Be2PoTe in P-4m2 by HSE06+D3 → calculated bandgap energy 1.91 eV
Bi₂O₂Se in I4/mmm, (100) plane strained biaxially by +3% by HSE06 → calculated bandgap energy 0.84 eV
ordered Mg₀.₂Hg₀.₆Zn₀.₂Te in R3m, pressurized to 1.5 GPa by HSE06 → calculated bandgap energy 0.67 eV
alpha-SrCr₂O₄ by r²SCAN → calculated bandgap energy 2.77 eV
NiSi2P3 in Cc by PBEsol+DMFT → calculated bandgap energy 0.00 eV
KNbO(P2O7) in P21/c by HSE06 → calculated bandgap energy 5.19 eV
Pd-Rh-Al compound PdRhAl₄ in P4/mmm, (1+1) SL by LDA → calculated bandgap energy 0.00 eV
cadmium magnesium sulfide CdMg₂S₃ in I-4m2 by HSE03 → calculated bandgap energy 3.35 eV